First-principles data

Formula & Space group & System & Functional & ΔH$_f$ [eV/atom] \\
\hline
SrMg$_2$RhZn & #123 & - & DFT-r2SCAN & -0.27 \\
KLa$_2$FeO$_6$ & #148 & - & DFT-PBEsol & -2.37 \\
Nb2Ru4TiAl & P4/mmm & 1 + 1 superlattice & PET-OMat-S (machine-learned potential) & -0.52 \\
ordered Hf$_{0.5}$Zr$_{0.5}$Zn$_2$ & #71 & - & DFT-r2SCAN & -0.32 \\